Calculated properties

When CsHgAlF6 (space group Imma, no. 74) is calculated with r2SCAN with spin–orbit coupling, the valence-band spin splitting is 0.00 meV, the valence-band spin-splitting coefficient α is 0.00 eV Å, the magnitude of the conduction-band spin splitting is 0.00 meV and the conduction-band spin-splitting coefficient α is 0.00 eV Å.

When Cu2P8Se3I2 (space group Pbcm, no. 57) is calculated with r2SCAN with spin–orbit coupling, the valence-band spin splitting is 0.00 meV, the valence-band spin-splitting coefficient α is 0.00 eV Å, the magnitude of the conduction-band spin splitting is 0.00 meV and the conduction-band spin-splitting coefficient α is 0.00 eV Å.

When C8H14S4 (space group P-1, no. 2) is calculated with r2SCAN with spin–orbit coupling, the valence-band spin splitting is 0.00 meV, the valence-band spin-splitting coefficient α is 0.00 eV Å, the magnitude of the conduction-band spin splitting is 0.00 meV and the conduction-band spin-splitting coefficient α is 0.00 eV Å.

We ran r2SCAN with spin–orbit coupling on yttrium sesquibromide (Y2Br3) (space group C2/m, no. 12) and found that its valence-band spin splitting is 0.00 meV, its valence-band spin-splitting coefficient α is 0.00 eV Å, its magnitude of the conduction-band spin splitting is 0.00 meV and its conduction-band spin-splitting coefficient α is 0.00 eV Å.

When KAlSn2F8 (space group P-1) is calculated with r2SCAN with spin–orbit coupling, the valence-band spin splitting is 0.00 meV, the valence-band spin-splitting coefficient α is 0.00 eV Å, the magnitude of the conduction-band spin splitting is 0.00 meV and the conduction-band spin-splitting coefficient α is 0.00 eV Å.

When B1 silver monobromide is calculated with r2SCAN with spin–orbit coupling, the valence-band spin splitting is 0.00 meV, the valence-band spin-splitting coefficient α is 0.00 eV Å, the magnitude of the conduction-band spin splitting is 0.00 meV and the conduction-band spin-splitting coefficient α is 0.00 eV Å.

When NaBa2Al2H11 (space group I4/mmm, no. 139) is calculated with r2SCAN with spin–orbit coupling, the valence-band spin splitting is 0.00 meV, the valence-band spin-splitting coefficient α is 0.00 eV Å, the magnitude of the conduction-band spin splitting is 0.00 meV and the conduction-band spin-splitting coefficient α is 0.00 eV Å.

When Cs3Ca2PaTe6 (space group C2/m) is calculated with r2SCAN with spin–orbit coupling, the valence-band spin splitting is 0.00 meV, the valence-band spin-splitting coefficient α is 0.00 eV Å, the magnitude of the conduction-band spin splitting is 0.00 meV and the conduction-band spin-splitting coefficient α is 0.00 eV Å.

We ran r2SCAN with spin–orbit coupling on CsRbHBr3 (space group Cmcm, no. 63) and found that its valence-band spin splitting is 0.00 meV, its valence-band spin-splitting coefficient α is 0.00 eV Å, its magnitude of the conduction-band spin splitting is 0.00 meV and its conduction-band spin-splitting coefficient α is 0.00 eV Å.

When TlTaV2O8 (space group Pnma, no. 62) is calculated with r2SCAN with spin–orbit coupling, the valence-band spin splitting is 0.00 meV, the valence-band spin-splitting coefficient α is 0.00 eV Å, the magnitude of the conduction-band spin splitting is 0.00 meV and the conduction-band spin-splitting coefficient α is 0.00 eV Å.

When Ra2CdPoO6 (space group Fm-3m, no. 225) is calculated with r2SCAN with spin–orbit coupling, the valence-band spin splitting is 0.00 meV, the valence-band spin-splitting coefficient α is 0.00 eV Å, the magnitude of the conduction-band spin splitting is 0.00 meV and the conduction-band spin-splitting coefficient α is 0.00 eV Å.

When KZn(CO3)F (space group P-6c2, no. 188) is calculated with r2SCAN with spin–orbit coupling, the valence-band spin splitting is 0.00 meV and the magnitude of the conduction-band spin splitting is 0.00 meV.

We ran r2SCAN with spin–orbit coupling on spinel magnesium gallium oxide (space group Fd-3m, no. 227) and found that its valence-band spin splitting is 0.00 meV, its valence-band spin-splitting coefficient α is 0.00 eV Å, its magnitude of the conduction-band spin splitting is 0.00 meV and its conduction-band spin-splitting coefficient α is 0.00 eV Å.

When RbBeP (space group Pnma) is calculated with r2SCAN with spin–orbit coupling, the valence-band spin splitting is 0.00 meV, the valence-band spin-splitting coefficient α is 0.00 eV Å, the magnitude of the conduction-band spin splitting is 0.00 meV and the conduction-band spin-splitting coefficient α is 0.00 eV Å.

We ran r2SCAN with spin–orbit coupling on Sr2Cu2ZnO2Se2 (space group I4/mmm) and found that its valence-band spin splitting is 0.00 meV, its valence-band spin-splitting coefficient α is 0.00 eV Å, its magnitude of the conduction-band spin splitting is 0.00 meV and its conduction-band spin-splitting coefficient α is 0.00 eV Å.

We ran r2SCAN with spin–orbit coupling on Hg2SiTe4 (space group I-42m, no. 121) and found that its valence-band spin splitting is 0.00 meV, its valence-band spin-splitting coefficient α is 0.07 eV Å, its magnitude of the conduction-band spin splitting is 0.00 meV and its conduction-band spin-splitting coefficient α is 0.10 eV Å.

When Fr2NaTlCl6 (space group Fm-3m, no. 225) is calculated with r2SCAN with spin–orbit coupling, the valence-band spin splitting is 0.00 meV, the valence-band spin-splitting coefficient α is 0.00 eV Å, the magnitude of the conduction-band spin splitting is 0.00 meV and the conduction-band spin-splitting coefficient α is 0.00 eV Å.

When C20H36BrCuN4 (space group I-4m2, no. 119) is calculated with r2SCAN with spin–orbit coupling, the valence-band spin splitting is 1 meV and the magnitude of the conduction-band spin splitting is 0.00 meV.

When half-Heusler TaFeSb is calculated with r2SCAN with spin–orbit coupling, the valence-band spin splitting is 7 meV, the valence-band spin-splitting coefficient α is 0.14 eV Å and the magnitude of the conduction-band spin splitting is 0.00 meV.

When C15H14BrN3O2S (space group P-1) is calculated with r2SCAN with spin–orbit coupling, the valence-band spin splitting is 0.00 meV, the valence-band spin-splitting coefficient α is 0.00 eV Å, the magnitude of the conduction-band spin splitting is 0.00 meV and the conduction-band spin-splitting coefficient α is 0.00 eV Å.

We ran r2SCAN with spin–orbit coupling on RaTi(PO4)2 (space group C2/m, no. 12) and found that its valence-band spin splitting is 0.00 meV, its valence-band spin-splitting coefficient α is 0.00 eV Å, its magnitude of the conduction-band spin splitting is 0.00 meV and its conduction-band spin-splitting coefficient α is 0.00 eV Å.

When Rb3Sb2Br9 (space group P-3m1, no. 164) is calculated with r2SCAN with spin–orbit coupling, the valence-band spin splitting is 0.00 meV, the valence-band spin-splitting coefficient α is 0.00 eV Å, the magnitude of the conduction-band spin splitting is 0.00 meV and the conduction-band spin-splitting coefficient α is 0.00 eV Å.

We ran r2SCAN with spin–orbit coupling on Cs6Po2O (space group P-3m1, no. 164) and found that its valence-band spin splitting is 0.00 meV, its valence-band spin-splitting coefficient α is 0.00 eV Å, its magnitude of the conduction-band spin splitting is 0.00 meV and its conduction-band spin-splitting coefficient α is 0.00 eV Å.

We ran r2SCAN with spin–orbit coupling on beryllium monosulfide (BeS) (space group R3m, no. 160) and found that its valence-band spin splitting is 0.00 meV and its magnitude of the conduction-band spin splitting is 0.00 meV.

When FrTl3Cl8 (space group P-3m1, no. 164) is calculated with r2SCAN with spin–orbit coupling, the valence-band spin splitting is 0.00 meV, the valence-band spin-splitting coefficient α is 0.00 eV Å, the magnitude of the conduction-band spin splitting is 0.00 meV and the conduction-band spin-splitting coefficient α is 0.00 eV Å.

We ran r2SCAN with spin–orbit coupling on CdBeTe2 (space group Pna21, no. 33) and found that its valence-band spin splitting is 0.00 meV, its magnitude of the conduction-band spin splitting is 0.00 meV and its conduction-band spin-splitting coefficient α is 0.07 eV Å.

We ran r2SCAN with spin–orbit coupling on Tl2InP2S7 (space group C2/m, no. 12) and found that its valence-band spin splitting is 0.00 meV, its valence-band spin-splitting coefficient α is 0.00 eV Å, its magnitude of the conduction-band spin splitting is 0.00 meV and its conduction-band spin-splitting coefficient α is 0.00 eV Å.

When Sr3B2S6 (space group C2/m, no. 12) is calculated with r2SCAN with spin–orbit coupling, the valence-band spin splitting is 0.00 meV, the valence-band spin-splitting coefficient α is 0.00 eV Å, the magnitude of the conduction-band spin splitting is 0.00 meV and the conduction-band spin-splitting coefficient α is 0.00 eV Å.

When NaIn4I5 (space group I4/m) is calculated with r2SCAN with spin–orbit coupling, the valence-band spin splitting is 0.00 meV, the valence-band spin-splitting coefficient α is 0.00 eV Å, the magnitude of the conduction-band spin splitting is 0.00 meV and the conduction-band spin-splitting coefficient α is 0.00 eV Å.

When KAgAl2Cl8 (space group R-3, no. 148) is calculated with r2SCAN with spin–orbit coupling, the valence-band spin splitting is 0.00 meV, the valence-band spin-splitting coefficient α is 0.00 eV Å, the magnitude of the conduction-band spin splitting is 0.00 meV and the conduction-band spin-splitting coefficient α is 0.00 eV Å.

When diphosphorus trisulfide (P2S3) (space group P21/c, no. 14) is calculated with r2SCAN with spin–orbit coupling, the valence-band spin splitting is 0.00 meV, the valence-band spin-splitting coefficient α is 0.00 eV Å, the magnitude of the conduction-band spin splitting is 0.00 meV and the conduction-band spin-splitting coefficient α is 0.00 eV Å.

We ran r2SCAN with spin–orbit coupling on CaN2F2 (space group C2/m) and found that its valence-band spin splitting is 0.00 meV, its valence-band spin-splitting coefficient α is 0.00 eV Å, its magnitude of the conduction-band spin splitting is 0.00 meV and its conduction-band spin-splitting coefficient α is 0.00 eV Å.